Computed values

vertical MoSTe/MoTe2 heterostructure of monolayers
functional: r2SCAN+rVV10
binding energy: 17.42 meV/Å²
spacing: 3.937 Å
interface dipole: -0.055 eV